Computed values

rhombohedral CaTiO3 (R-3)
functional: TM
cell volume (hexagonal axes, 30 atoms): 367.1 Å³

orthorhombic Cu3SbS3 (P212121)
functional: r2SCAN
unit-cell volume: 536.2 Å³
number of formula units Z: 4

RhZn (Pm-3m)
functional: PET-MAD-S 1.6 (machine-learned potential)
volume of the unit cell (2 atoms): 26.56 Å³

trigonal InAl3N2As2 (P3m1)
functional: PET-MAD-S 1.6 (machine-learned potential)
volume of the unit cell (8 atoms): 139.2 Å³

monoclinic AlVCl4I2 (C2/m)
functional: r2SCAN+rVV10
cell volume V: 461.8 Å³
number of formula units Z: 2

Ag2ZnGeSe4 (I-4)
functional: LDA
cell volume V (Z = 2): 373.5 Å³

monoclinic CoNi2Al3 (P21/m)
functional: PBEsol
unit cell volume (12 atoms): 139.0 Å³

CdHAsTeO6 (P21)
functional: vdW-DF-cx
volume of the conventional unit cell (Z = 2): 261.0 Å³
volume per atom: 13.05 Å³

tetragonal K2CsOBr (P4/mmm)
functional: r2SCAN
conventional cell volume: 160.5 Å³
number of atoms in the cell: 5
volume per atom: 32.10 Å³

Wadsley–Roth Nb9O21(PO4) (I-4)
functional: r2SCAN
unit-cell volume: 938.7 Å³
number of atoms in the cell: 70

orthorhombic SiCO4 (C2221)
functional: MACE-MPA-0 (machine-learned potential)
unit cell volume: 255.0 Å³
number of atoms in the cell: 24

cubic GePb7 (P-43m)
functional: PET-OMAD-S (machine-learned potential)
cell volume (8 atoms): 310.7 Å³
volume per atom: 38.84 Å³